First-principles data

With r²SCAN+U+rVV10, we obtain for CuMoTeO₆ (space group #113) a J_s of 0.10 T.

Calculations on Y₂Co₂IrB₆ (space group #65) with DFT (r2SCAN) yield an interband ε_2 at 0.5 eV of 59, an interband ε_2 at 0.75 eV of 46, an interband ε_2 at 1 eV of 31, an interband ε_2 at 1.25 eV of 29, an interband ε_2 at 1.5 eV of 25 and an interband ε_2 at 2 eV of 23.

Calculations on Ba₂Pd₅Ga₄ (space group #69) with DFT (r2SCAN) yield an EFG V_zz (Ba) of -8.18 ×10²¹ V/m², an EFG asymmetry parameter η at the Ba site of 0.86, a Ba quadrupolar coupling constant C_Q (absolute value) of 46.7 MHz, a highest ν_NQR(Ba) of 26.0 MHz, an EFG V_zz (Ga) of -8.05 ×10²¹ V/m² and an EFG asymmetry parameter η at the Ga site of 0.31.

With r²SCAN and r²SCAN+rVV10, we obtain for Sr₄GeTe₅ (space group #79) (remark: signs depend on the cell's orientation) a lattice-mediated part of the Pockels coefficient r51 of -10.3 pm/V, a lattice-mediated part of the Pockels coefficient r33 of -2.85 pm/V, a lattice-mediated part of the Pockels coefficient r13 of -0.46 pm/V and a lattice-mediated part of the Pockels coefficient r41 of 1.13 pm/V.